Computed values

(010) monoclinic gadolinium(III) oxide surface, outermost layer Gd2O3, subsurface Gd2O3, from the bulk band edges | r2SCAN meta-GGA | surface ionization energy 4.7 eV
Ca2CeHfAs4 in P2/m | r2SCAN meta-GGA | Bader volume averaged over Ca sites 14.1 Å^3 | Bader volume averaged over Ce sites 19.8 Å^3 | Bader volume averaged over Hf sites 14.9 Å^3 | Bader volume averaged over As sites 33.6 Å^3